r2SCAN+U, harmonic run on Cu1 Li1 O2 in C2/m finished: vibrational entropy at 298 K (r2SCAN+U) = 69.6 J/(mol K), minimum phonon frequency over cell-doubling q-points calculated with r2SCAN+U (negative values indicate imaginary modes) = 73 1/cm, high-to-low edge ratio of the lowest vibrational band gap in r2SCAN with a Hubbard U correction (1 if no gap exists) = 1.02, r2SCAN+U wavenumber of the highest optical mode at Γ excluding the non-analytical term = 668 1/cm, imaginary soft-mode frequency from r2SCAN with a Hubbard U correction (most negative value, 0 if none) = 0 1/cm, lowest q = 0 optical phonon wavenumber at the r2SCAN+U level (negative for an unstable mode) = 153 1/cm
DFT (PBEsol) run on Mg1 P2 in I4122 finished: lowest optical-branch frequency at the BZ center (negative for an imaginary mode) = 122.5 1/cm, mean linear thermal expansivity at 300 K = 3.816 ppm/K, Grüneisen γ(300 K) = 0.320, CP(T = 300 K) = 64.65 J/(mol K), 298.15 K entropy = 75.69 J/(mol K)
r2SCAN meta-GGA run on Ag9In4 finished: ΔV/V on formation from the elements = -6.21 %, formation energy (E_form) = -70.3 kJ/mol, energy relative to competing phases = -18.3 kJ/mol
PBEsol+DMFT run on Al1 Fe1 Ir1 Nb1 in F-43m, (110) slab, 8.6 Å thin film finished: electronic specific-heat coefficient γ = 22.116 mJ/(mol K²)
r2SCAN meta-GGA run on Al1 Ir2 Sc1 in P4/mmm finished: energy above the ground-state hull = 21 meV atom⁻¹, cohesion energy = 6.54 eV/atom, density of states at the Fermi level = 0.11 per eV per atom, band-structure Sommerfeld coefficient γ_band = 1.00 mJ/(mol K²), mass per unit volume = 12.72 g/cm^3, ΔHf (incl. SOC) = -1.048 eV/atom
r2SCAN meta-GGA run on cubic perovskite CsYbF3 finished: energy above the ground-state hull = 4 meV atom⁻¹, cohesion energy = 4.66 eV/atom, density of states at the Fermi level = 0.28 per eV per atom, band-structure Sommerfeld coefficient γ_band = 3.35 mJ/(mol K²), mass per unit volume = 6.23 g/cm^3, ΔHf (incl. SOC) = -3.572 eV/atom
PBEsol+DMFT run on 1T-vanadium disulfide (VS2), under +1.12% shear between [11-20] and [0001] finished: electronic specific-heat coefficient γ = 9.939 mJ/(mol K²)
PBEsol+DMFT run on Hf2Co6B in Fm-3m, (111) surface, 8.6 Å film finished: electronic specific-heat coefficient γ = 37.764 mJ/(mol K²)
r2SCAN meta-GGA run on Y3ScS6 in P21/m finished: constant-volume heat capacity (Cv, 50 K) = 47 J/(mol K), constant-volume heat capacity (Cv, 100 K) = 131 J/(mol K), constant-volume heat capacity (Cv, 200 K) = 206 J/(mol K), constant-volume heat capacity (Cv, 298 K) = 228 J/(mol K), constant-volume heat capacity (Cv, 600 K) = 244 J/(mol K), constant-volume heat capacity (Cv, 1000 K) = 247 J/(mol K)
r2SCAN+rVV10 run on AcHI in R-3m finished: energy above the ground-state hull = 0.0 meV atom⁻¹, cohesion energy = 3.75 eV/atom, density of states at the Fermi level = 0.13 per eV per atom, band-structure Sommerfeld coefficient γ_band = 0.93 mJ/(mol K²), mass per unit volume = 6.56 g/cm^3, ΔHf (incl. SOC) = -1.197 eV/atom
r2SCAN meta-GGA run on Ru1 Y1 Zr1 in P-62m finished: energy above the ground-state hull = 142 meV atom⁻¹, cohesion energy = 5.71 eV/atom, density of states at the Fermi level = 1.11 per eV per atom, band-structure Sommerfeld coefficient γ_band = 7.83 mJ/(mol K²), mass per unit volume = 7.10 g/cm^3
r2SCAN+U run on B2 Ni1 O6 Si1 in R-3 finished: 50 K vibrational entropy = 2 J/(mol K), 100 K vibrational entropy = 13 J/(mol K), 200 K vibrational entropy = 55 J/(mol K), 298 K vibrational entropy = 101 J/(mol K), 600 K vibrational entropy = 223 J/(mol K), 1000 K vibrational entropy = 335 J/(mol K)
r2SCAN meta-GGA run on B1 Ir6 Pa2 in Fm-3m finished: energy above the ground-state hull = 0.0 meV atom⁻¹, cohesion energy = 7.70 eV/atom, density of states at the Fermi level = 0.47 per eV per atom, band-structure Sommerfeld coefficient γ_band = 9.99 mJ/(mol K²), mass per unit volume = 18.99 g/cm^3, ΔHf (incl. SOC) = -0.854 eV/atom
r2SCAN meta-GGA run on Ce3 N6 V2 in I4/mmm finished: energy above the ground-state hull = 0.0 meV atom⁻¹, cohesion energy = 6.13 eV/atom, density of states at the Fermi level = 0.40 per eV per atom, band-structure Sommerfeld coefficient γ_band = 10.4 mJ/(mol K²), mass per unit volume = 7.11 g/cm^3
r2SCAN meta-GGA run on B1 In2 Mg2 Rh4 in I4/mmm finished: energy above the ground-state hull = 44 meV atom⁻¹, cohesion energy = 4.55 eV/atom, density of states at the Fermi level = 0.26 per eV per atom, band-structure Sommerfeld coefficient γ_band = 5.40 mJ/(mol K²), mass per unit volume = 8.56 g/cm^3
PBEsol+DMFT run on Cr1 Ge1 Mn1 V1 in F-43m finished: electronic specific-heat coefficient γ = 18.856 mJ/(mol K²)